Simulation summary

Formula, Space group, Case, Theory, Result
titanium tantalum nitride (TiTaN), "P4/mmm, tetragonal", -, DFT (LDA), DOS near EF (about ±0.2 eV) 0.365 states/eV per atom; mean Fermi speed 3.887 10⁵ m/s
L21 HfPd2Sn, -, lattice fixed to that of TiPd2Sn, WC, DOS near EF (about ±0.2 eV) 0.379 states/eV per atom; mean Fermi speed 5.555 10⁵ m/s
ZrTaW2Ge2, P4mm, -, optB86b-vdW, DOS near EF (about ±0.2 eV) 0.683 states/eV per atom
CaTiNiAs2, I-4m2, -, optB86b-vdW, DOS near EF (about ±0.2 eV) 0.254 states/eV per atom